- CoNiPt2 (Pmmm): r2SCAN meta-GGA volume 13.2 Å³/atom
- Ga2In2Ag7 (C2/m, monoclinic): r2SCAN meta-GGA electrons per atom (filled shells, Ga 4s) 1.4, band centre from the Fermi level (filled shells, Ga 4s) -5.95 eV, electrons per atom (filled shells, Ga 4p) 2.2, band centre from the Fermi level (filled shells, Ga 4p) -3.48 eV
- SrPF (Cmcm, orthorhombic): r2SCAN meta-GGA (remark: metallic, and in good metals electrons carry most of the heat) bulk over shear modulus 1.75, longitudinal sound speed 5.18 km/s, transverse sound speed 2.95 km/s, mean sound speed 3.28 km/s, Debye temperature 364 K, minimum lattice thermal conductivity 0.86 W/(m K)
- VHf2S6 (R-3, rhombohedral), 2D sheet, 2L: rVV10 density of states within about 0.2 eV of the Fermi level 0.522 states/eV per atom, spin polarisation near the Fermi level 99.80 %, largest spin moment on one atom 1.053 μB
- ScAl3(110)/CaO(100) interface: r2SCAN+rVV10 (remark: this method failed a lab check: work of separation) work of separation 0.94 J/m²
- melt-quenched amorphous Si:H (5 at.% H, ρ = 2.243 g/cm³): r2SCAN+rVV10 (remark: a learned potential made the glass) Young's modulus 109.523 GPa, mean bond length 2.362 Å, formation energy 0.263 eV/atom, pressure -0.604 GPa
- CoTiF6 (C2/m): r2SCAN+U electron mass (along b) 6.6 m_e, electron mass (at 10° from the normal to the ab plane) 24 m_e
- IrCoWV (Pmmm, orthorhombic): r2SCAN meta-GGA resistivity times mean free path along worst axis 20.7 ×10⁻¹⁶ Ω m²
- Ga3InSb4 (P-43m, cubic): SG4 volume 29.9 Å³/atom
- La2Cu2Al3 (C2/m): r2SCAN meta-GGA states at the Fermi level 0.53 per eV per atom
- EuClF (P4/nmm, tetragonal), 600 K: r2SCAN meta-GGA lattice thermal conductivity 1.5 W/(m K), isotopically pure lattice thermal conductivity 1.5 W/(m K), lattice thermal conductivity in 100 nm grains 1.2 W/(m K), lattice thermal diffusivity 0.70 mm²/s, isochoric heat capacity 2.10 MJ/(m³ K), heat capacity weighted anharmonic linewidth percent of frequency 6.0
- Pt15Pd4Ir (P4/mmm, tetragonal): r2SCAN meta-GGA volume 15.1 Å³/atom
- In5TlS6 (P2_1/m, monoclinic): strained cells' levels (r2SCAN, without spin-orbit coupling) electrons' deformation potential 1.6 eV
- SnPtFeO6 (P4_2nm, tetragonal): r2SCAN+U shear modulus 84.9 GPa, Young's modulus 225 GPa, Poisson ratio 0.33, density 7.66 g/cm³, hydrostatic bulk modulus 213 GPa, universal anisotropy index 2.1
- SrIrGa3 (I4mm): r2SCAN meta-GGA mean Bader charge (Sr) 1.40 e, mean Bader charge (Ir) -1.44 e, mean Bader charge (Ga) 0.01 e
- AlZn2Sr2 (Immm, orthorhombic): r2SCAN meta-GGA volume 26.5 Å³/atom
- Al6Sc2Y (P6/mmm, hexagonal): r2SCAN meta-GGA volume 19.2 Å³/atom
- Bi2Sc2Ba (I4/mmm, tetragonal): r2SCAN+rVV10 interband ε2 (0.5 eV) 8.8, interband ε2 (0.75 eV) 6.5, interband ε2 (1 eV) 3.6, interband ε2 (1.25 eV) 4.2, interband ε2 (1.5 eV) 5.9, interband ε2 (2 eV) 11
- BiInS2, (100)-oriented slab, about 12 Å thick, orientation given in the ordered crystal's axes, with selenium in place of the outermost sulfur: r2SCAN meta-GGA density of states within about 0.2 eV of the Fermi level 0.100 states/eV per atom
- ZnTe6O13 (R-3, rhombohedral): r2SCAN meta-GGA electrons per atom (filled shells, Zn 3d) 9.9, band centre from the valence band top (filled shells, Zn 3d) -4.29 eV, electrons per atom (filled shells, Te 5s) 1.4, band centre from the valence band top (filled shells, Te 5s) -8.21 eV, electrons per atom (filled shells, Te 5p) 1.9, band centre from the valence band top (filled shells, Te 5p) -4.42 eV
- C13H15NO4Zn (P-1): r2SCAN+rVV10 electron density of states mass 8.8 m_e, effective density of conduction states at 300 K 6.6e+20 per cm³, distance to the next conduction band 0.01 eV, hole mass 5.6 m_e, hole density of states mass 6.8 m_e, effective density of valence states at 300 K 4.5e+20 per cm³
- SnMgLi2S4 (I-4, tetragonal): r2SCAN meta-GGA energy above hull 0.0 meV/atom, cohesive energy 3.71 eV/atom, density 2.66 g/cm³, formation energy with spin-orbit coupling -1.217 eV/atom
- Al9Pd4La11 (Cmmm, orthorhombic): r2SCAN meta-GGA plasma frequency 2.45 eV, rms Fermi velocity 3.29 ×10⁵ m/s, resistivity times mean free path 29.5 ×10⁻¹⁶ Ω m², lowest plasma frequency 1.40 eV, highest plasma frequency 3.60 eV, resistivity times mean free path along best axis 14.6 ×10⁻¹⁶ Ω m²
- BaCoAm2S5 (I4/mcm): r2SCAN meta-GGA electrons per atom (filled shells, Ba 5p) 6.0, band centre from the Fermi level (filled shells, Ba 5p) -12.70 eV, electrons per atom (filled shells, Co 3d) 7.4, band centre from the Fermi level (filled shells, Co 3d) -2.76 eV, electrons per atom (filled shells, Am 6d) 2.0, electrons per atom (filled shells, Am 5f) 6.5
- AlIn4Zn3Ba2 (P-4m2, tetragonal): r2SCAN meta-GGA unscreened plasma energy of free electrons 4.74 eV, least unscreened plasma energy over polarisations 3.36 eV, lowest plasmon 10.74 eV, plasmonic quality −ε1/ε2 at 633 nm 0.13, sunlight absorbed by an opaque piece 40 %, daylight through a 10 nm film 23 %
- GaPd2Mg2 (C2/c, monoclinic): r2SCAN meta-GGA field gradient Vzz (Mg) 1.22 ×10²¹ V/m², field gradient's asymmetry (Mg) 0.66, quadrupole coupling size (Mg) 5.87 MHz, highest NQR line (Mg) 1.64 MHz, field gradient Vzz (Pd) -12.1 ×10²¹ V/m², field gradient's asymmetry (Pd) 0.33
- Zr5Sn3 (P63/mcm): r2SCAN meta-GGA mean Bader charge (Zr) 1.06 e, mean Bader charge (Sn) -1.76 e
- Al2GaIn2As5 (I-4m2, tetragonal): PET-OMAD-S (machine-learned potential) lowest optical phonon at the zone centre (negative if imaginary) 43.62 cm⁻¹
- ZnRbI3 (Cmc2_1, orthorhombic): r2SCAN+rVV10 formation energy -1.09 eV/atom
- Bi2Ca2O5 (P-1, triclinic): r2SCAN + SOC valence spin splitting 0.00 meV, valence spin splitting coefficient α 0.00 eV Å, conduction spin splitting 0.00 meV, conduction spin splitting coefficient α 0.00 eV Å
- Hg4MgS5 (I-4m2, tetragonal): PET-MAD-S 1.6 (machine-learned potential) (remark: without LO-TO splitting) highest zone-center phonon 346 cm-1
- Fe2Al2Si3 (I4/mmm): r2SCAN meta-GGA density 4.45 g/cm³, energy above competing phases 195 meV/atom, cohesive energy 4.42 eV/atom, states at Fermi level 0.25 per eV per atom